Computed values

## BaSe<sub>2</sub> (#15)
r²SCAN results
hole Fröhlich mass: 1.8 m_0
Fröhlich-model mass m* of conduction electrons: 0.33 m_0